First-principles data

When La4N2Te3 [Pnma, #62] is calculated with r²SCAN+rVV10, the vibrational entropy (50 K) is 52.2 J/(mol K), the vibrational entropy (100 K) is 136.8 J/(mol K), the vibrational entropy (200 K) is 255.6 J/(mol K), the vibrational entropy (298 K) is 335.7 J/(mol K), the vibrational entropy (600 K) is 485.1 J/(mol K) and the vibrational entropy (1000 K) is 598.5 J/(mol K).